First-principles data

rhombohedral Co$_2$Ti$_3$WP$_6$O$_{24}$ [R3] by r2SCAN+U -> compression modulus 136 GPa